Simulation summary

Task: estimate the r²SCAN result for ZnIrAsO<sub>6</sub> (P-31c) (at 300 K).
Answer: frequency below which heat is carried in 100 nm grains (50%) 81 cm-1 and frequency below which heat is carried in 100 nm grains (90%) 256 cm-1